With r2SCAN, we obtain for AuRu(SO4)2 (space group P-1) a B/G ratio of 1.58, a longitudinal sound velocity of 3.71 km/s, a transverse sound velocity of 2.17 km/s, a Debye sound velocity vD of 2.41 km/s, a Debye temperature TD of 299 K and an amorphous limit of the lattice thermal conductivity of 0.78 W/mK.
Calculations on HfGa2-type Al2Ti (101) (Al termination above Al, Al and Ti) with r2SCAN yield a surface energy of 1.99 J/m².
With r2SCAN + SOC, we obtain for RhAg2F5 (space group Cmcm, No. 63) a r2SCAN band gap with spin-orbit coupling of 0.84 eV.
With rVV10, we obtain for Li2TeI6 (space group R-3) a wavenumber of the lowest-lying optical phonon at the Brillouin zone centre (negative if imaginary) of 47.43 1/cm.
With r2SCAN + SOC, we obtain for electrons in Ta2Rh2InSb (space group I-42d) (remark: The undoped crystal's own electrons and holes change the coefficient by 10 μV/K or more up to 10¹⁸ per cm³ at 900 K, and the second set's often at heavier doping and lower temperature too. Those values hang on the gap, and on giving electrons and holes the same relaxation time. HSE06 gives these bands a gap of 1.21 eV) a Seebeck coefficient (1e+18 cm⁻³ doping, 600 K) of -568 μV K⁻¹, a Seebeck coefficient (1e+19 cm⁻³ doping, 600 K) of -372 μV K⁻¹, a Seebeck coefficient (1e+20 cm⁻³ doping, 600 K) of -190 μV K⁻¹ and a Seebeck coefficient (1e+21 cm⁻³ doping, 600 K) of -62 μV K⁻¹.
As measured, AlPO4 (phase not stated) has a density of 2.59 g/cm³ (288 to 298 K). Calculations on AlPO4 (space group P6_3mc, No. 186) with r2SCAN yield a ΔE_hull of 25 meV/atom, an energy of cohesion of 5.89 eV/atom and a theoretical density of 1.93 g cm⁻³.
Calculations on BiAuOSe (space group Cmme, No. 67) with HSE06 yield a computed bandgap energy of 0.30 eV.
Calculations on BiNb3P6O24 (space group R3, No. 146) with r2SCAN yield a highest linear electro-optical (Pockels) coefficient of 1.73 pm/V, a largest product of the cubed refractive index and the Pockels coefficient of 10.5 pm/V and a largest electro-optic n³r normalised to the permittivity along the field of 0.91 pm/V.
With HSE06, we obtain for VOF3 (space group Pna2_1, No. 33) a computed minimum direct band gap of 5.14 eV and a computed energy gap including spin-orbit interaction of 5.10 eV.
Calculations on SrH2Br4 (space group I-42d, No. 122) with r2SCAN+rVV10 yield a me* (∥ ab) of 1.2 mₑ and an electron effective mass along the c axis of 1.6 mₑ.
Calculations on Zn2AuNi (space group P4/mmm, No. 123) with r2SCAN yield a mean Ni Bader volume of 12.5 Å3, a mean Au Bader volume of 19.1 Å3 and a mean Zn Bader volume of 11.3 Å3.
With r2SCAN+rVV10, we obtain for C12H13O9Rb (space group P-1, No. 2) an elastic stiffness constant C44 of 10.2 GPa, an elastic stiffness constant C55 of 13.8 GPa, an elastic stiffness constant C66 of 15.2 GPa, an elastic stiffness constant C14 of 2.1 GPa, an elastic stiffness constant C15 of -3.2 GPa and an elastic stiffness constant C16 of -8.8 GPa.
Calculations on spinel In2CdO4 (space group Fd-3m, No. 227) (r2SCAN-optimized structure) with QSGW yield a computed bandgap energy of 4.12 eV.
With r2SCAN+rVV10, we obtain for I-42d CdSnAs2(110) on I-42d ZnSnAs2(110) a work of separation W_sep of 1.47 J/m², a shortest interfacial contact distance of 2.46 Å and a potential step due to the interface dipole of -0.07 eV.
Calculations on Al3Fe4Ti (space group P4/mmm, No. 123) with r2SCAN yield a magnetic moment of 0.00 μB per atom.
With HSE06, we obtain for Se substituting for O (site 1 of 9) in Zn3BPO7 (space group Cm) (1 in 28) a substitutional energy of 3.85 eV.